Simulation summary

At the r²SCAN+D3(BJ) level, HfZr3O8 (space group #111) shows a cell volume of 133.7 Å³ and a number of atoms in the cell of 12.

At the DFT-PBEsol level, Sc10SnSiSe8 (space group #83) shows a unit-cell volume of 404.7 Å³, a number of atoms in the cell of 20 and a volume per atom of 20.23 Å³.

According to DFT-PBEsol, MgYSc2Zn4 (space group #166) has a cell volume V (hexagonal axes) of 449.8 Å³ and a number of atoms in the cell of 24.

According to r²SCAN+rVV10, Tl3VO4 (space group #44) has a unit cell volume of 301.8 Å³ and a number of atoms in the cell of 16.

At the DFT-PBE level, Pb2ZnSSe2 (space group #119) shows a cell volume V (12 atoms) of 393.8 Å³.

At the r²SCAN+rVV10 level, CuHgSe2 (space group #122) shows a unit cell volume of 381.9 Å³, a number of atoms in the cell of 16 and a volume per atom of 23.87 Å³.

According to DFT-HSE06, Cs2Hg2ZnSnSb4 (space group #132) has a volume of the conventional unit cell (20 atoms) of 701.6 Å³.

At the SevenNet-0 (machine-learned potential) level, Hg2Mg5S7 (space group #119) shows a conventional cell volume of 677.4 Å³, a number of atoms in the cell of 28 and a volume per atom of 24.19 Å³.

At the r²SCAN+rVV10 level, K3MnCl5 (space group I4/mcm) shows a unit cell volume (36 atoms) of 975.0 Å³ and a volume per atom of 27.08 Å³.

According to DFT-r2SCAN, CaF2-type CoSi2 has a conventional cell volume (Z = 4) of 150.1 Å³.

At the DFT-r2SCAN level, Fe9Al2In (space group #164) shows a volume of the conventional unit cell of 152.4 Å³, a number of atoms in the cell of 12 and a volume per atom of 12.70 Å³.

According to DFT-r2SCAN, SrAuAs (space group #194) has a conventional cell volume of 148.7 Å³, a number of atoms in the cell of 6 and a volume per atom of 24.79 Å³.

At the DFT-PBEsol level, InSbNAs (space group P3m1) shows a unit-cell volume (4 atoms) of 89.15 Å³.

At the DFT-r2SCAN level, BeGa2GeN4 (space group Pc) shows a volume of the conventional unit cell (Z = 2) of 164.0 Å³.

According to r²SCAN+D3(BJ), HgO (space group #154) (remark: doubtful: two programs disagree under rev-vdW-DF2) has a unit cell volume (Z = 3) of 97.32 Å³.

At the DFT-HSE06 level, Rb2SnBrCl5 (space group #107) shows a volume of the unit cell (Z = 2) of 568.3 Å³.

According to SCAN+rVV10, SbPSe (space group #129) has a volume of the unit cell of 136.2 Å³ and a number of formula units Z of 2.

At the DFT-r2SCAN level, SrCaZn2 (space group Amm2) shows a cell volume V of 230.6 Å³ and a number of formula units Z of 2.

According to r²SCAN+rVV10, C18H20Cl6N2Si2 (space group P-1) has a conventional cell volume (48 atoms) of 573.6 Å³.

At the DFT-r2SCAN level, SrAgGaGe2 (space group #119) shows a conventional cell volume of 216.5 Å³ and a number of atoms in the cell of 10.

According to DFT-r2SCAN, GaAlP2 (space group #156) has a cell volume (12 atoms) of 244.5 Å³ and a volume per atom of 20.37 Å³.

At the r²SCAN+U level, Cr2VMoO8 (space group #5) shows a unit cell volume of 246.2 Å³ and a number of atoms in the cell of 24.

According to DFT-PBEsol, NiCuAl2 (space group #123) has a unit cell volume of 48.99 Å³ and a number of formula units Z of 1.

According to DFT-PBEsol, Ag2ICl (space group #123) has a unit cell volume (4 atoms) of 95.30 Å³ and a volume per atom of 23.82 Å³.